Simulation summary

With r2SCAN meta-GGA, we obtain for Nb$_{12}$Sn$_3$Bi (#47) an optical absorption per unit volume of a small spherical particle in water between 400 and 700 nm of 11 μm²/μm³ and an optical absorption per unit volume of a small spherical particle in water between 700 and 1350 nm of 4.0 μm²/μm³. With r2SCAN meta-GGA, we obtain for Ba5MgZn4 (P4/mmm) an optical absorption per unit volume of a small spherical particle in water between 400 and 700 nm of 36 μm²/μm³ and an optical absorption per unit volume of a small spherical particle in water between 700 and 1350 nm of 8.7 μm²/μm³. Calculations on Nb$_7$Pt (#166) with r2SCAN meta-GGA yield an optical absorption per unit volume of a small spherical particle in water between 400 and 700 nm of 12 μm²/μm³ and an optical absorption per unit volume of a small spherical particle in water between 700 and 1350 nm of 3.0 μm²/μm³. Calculations on Ti$_4$NiC$_2$ (#63) with r2SCAN meta-GGA yield an optical absorption per unit volume of a small spherical particle in water between 400 and 700 nm of 13 μm²/μm³ and an optical absorption per unit volume of a small spherical particle in water between 700 and 1350 nm of 5.8 μm²/μm³. With r2SCAN meta-GGA, we obtain for La$_2$IrSi$_3$ (#69) an optical absorption per unit volume of a small spherical particle in water between 400 and 700 nm of 12 μm²/μm³ and an optical absorption per unit volume of a small spherical particle in water between 700 and 1350 nm of 5.9 μm²/μm³. With r2SCAN meta-GGA, we obtain for La2GeSi3 (Pmm2) an optical absorption per unit volume of a small spherical particle in water between 400 and 700 nm of 18 μm²/μm³ and an optical absorption per unit volume of a small spherical particle in water between 700 and 1350 nm of 4.7 μm²/μm³. Calculations on La$_5$Ru$_3$Ge$_2$ (#199) with r2SCAN meta-GGA yield an optical absorption per unit volume of a small spherical particle in water between 400 and 700 nm of 12 μm²/μm³ and an optical absorption per unit volume of a small spherical particle in water between 700 and 1350 nm of 4.2 μm²/μm³. With r2SCAN meta-GGA, we obtain for La4RuRh (C2/c) an optical absorption per unit volume of a small spherical particle in water between 400 and 700 nm of 16 μm²/μm³ and an optical absorption per unit volume of a small spherical particle in water between 700 and 1350 nm of 5.4 μm²/μm³. With r2SCAN meta-GGA, we obtain for Ni$_5$SnGe (#123) an optical absorption per unit volume of a small spherical particle in water between 400 and 700 nm of 21 μm²/μm³ and an optical absorption per unit volume of a small spherical particle in water between 700 and 1350 nm of 3.7 μm²/μm³. Calculations on CaC12 (P6/mmm) with r²SCAN+rVV10 yield an optical absorption per unit volume of a small spherical particle in water between 400 and 700 nm of 38 μm²/μm³ and an optical absorption per unit volume of a small spherical particle in water between 700 and 1350 nm of 16 μm²/μm³. Calculations on Sr$_2$Au$_2$In (#15) with r2SCAN meta-GGA yield an optical absorption per unit volume of a small spherical particle in water between 400 and 700 nm of 34 μm²/μm³ and an optical absorption per unit volume of a small spherical particle in water between 700 and 1350 nm of 5.3 μm²/μm³. With r2SCAN meta-GGA, we obtain for Rh<sub>4</sub>HfMgSc<sub>2</sub> (R-3m, #166) an optical absorption per unit volume of a small spherical particle in water between 400 and 700 nm of 20 μm²/μm³ and an optical absorption per unit volume of a small spherical particle in water between 700 and 1350 nm of 5.4 μm²/μm³. With r2SCAN meta-GGA, we obtain for Sr$_2$Ni$_4$BiSb$_3$ (#115) an optical absorption per unit volume of a small spherical particle in water between 400 and 700 nm of 22 μm²/μm³ and an optical absorption per unit volume of a small spherical particle in water between 700 and 1350 nm of 8.8 μm²/μm³. Calculations on Zn2Sn (Cmcm) with r2SCAN meta-GGA yield an optical absorption per unit volume of a small spherical particle in water between 400 and 700 nm of 4.9 μm²/μm³ and an optical absorption per unit volume of a small spherical particle in water between 700 and 1350 nm of 1.5 μm²/μm³. With r2SCAN meta-GGA, we obtain for ScTi$_2$AlN (#123) an optical absorption per unit volume of a small spherical particle in water between 400 and 700 nm of 12 μm²/μm³ and an optical absorption per unit volume of a small spherical particle in water between 700 and 1350 nm of 5.6 μm²/μm³. With r2SCAN meta-GGA, we obtain for DyCd$_2$ (#191) an optical absorption per unit volume of a small spherical particle in water between 400 and 700 nm of 21 μm²/μm³ and an optical absorption per unit volume of a small spherical particle in water between 700 and 1350 nm of 6.7 μm²/μm³. With r2SCAN meta-GGA, we obtain for CuZn$_3$ (#59) an optical absorption per unit volume of a small spherical particle in water between 400 and 700 nm of 11 μm²/μm³ and an optical absorption per unit volume of a small spherical particle in water between 700 and 1350 nm of 3.9 μm²/μm³. With r2SCAN meta-GGA, we obtain for SmRh$_2$Si$_2$ (#139) an optical absorption per unit volume of a small spherical particle in water between 400 and 700 nm of 21 μm²/μm³ and an optical absorption per unit volume of a small spherical particle in water between 700 and 1350 nm of 5.0 μm²/μm³. Calculations on TaCo (#194) with r2SCAN meta-GGA yield an optical absorption per unit volume of a small spherical particle in water between 400 and 700 nm of 11 μm²/μm³ and an optical absorption per unit volume of a small spherical particle in water between 700 and 1350 nm of 3.4 μm²/μm³. Calculations on Ag$_5$Zn$_6$Al (#12) with r2SCAN meta-GGA yield an optical absorption per unit volume of a small spherical particle in water between 400 and 700 nm of 10 μm²/μm³ and an optical absorption per unit volume of a small spherical particle in water between 700 and 1350 nm of 2.4 μm²/μm³. With r2SCAN meta-GGA, we obtain for ZrPd6Ag (P4/mmm) an optical absorption per unit volume of a small spherical particle in water between 400 and 700 nm of 10 μm²/μm³ and an optical absorption per unit volume of a small spherical particle in water between 700 and 1350 nm of 5.6 μm²/μm³. Calculations on SmAuSb$_2$ (#129) with r²SCAN+rVV10 yield an optical absorption per unit volume of a small spherical particle in water between 400 and 700 nm of 12 μm²/μm³ and an optical absorption per unit volume of a small spherical particle in water between 700 and 1350 nm of 5.0 μm²/μm³. Calculations on Ni8Pd (I4/mmm) with r2SCAN meta-GGA yield an optical absorption per unit volume of a small spherical particle in water between 400 and 700 nm of 14 μm²/μm³ and an optical absorption per unit volume of a small spherical particle in water between 700 and 1350 nm of 3.2 μm²/μm³. Calculations on YAu4Bi (F-43m) with r2SCAN meta-GGA yield an optical absorption per unit volume of a small spherical particle in water between 400 and 700 nm of 12 μm²/μm³ and an optical absorption per unit volume of a small spherical particle in water between 700 and 1350 nm of 3.2 μm²/μm³.